palladium diantimonide in contact with SiGe(110) was studied in r2SCAN with HSE06 band edges (remark: this method failed its lab check), where its Schottky barrier height for electrons equals 0.83 eV and its Schottky barrier height for holes equals 0.20 eV.
Within r2SCAN, HfZr₂Zn₆ (P6/mmm, #191) is found to have a Vzz(Hf) of -29.5 ×10²¹ V/m², an EFG asymmetry parameter η at the Hf site of 0.00, a magnitude of the Hf quadrupole coupling constant of 2402 MHz, a highest Hf NQR frequency of 515 MHz, a Vzz(Zr) of -11.9 ×10²¹ V/m² and an EFG asymmetry parameter η at the Zr site of 0.00.
Within AM05, NbRhCo₄ (F4̄3m, #216) (tetrahedral spin order) is found to have a magnetization M of 0.00 μB per atom.
Within HSE06, an oxygen self-interstitial in Ag₂W₂O₇ (P1̄, #2) is found to have a (−1/−2) charge transition level above the VBM of 1.65 eV and a (−1/−2) charge transition level below the CBM of 1.21 eV.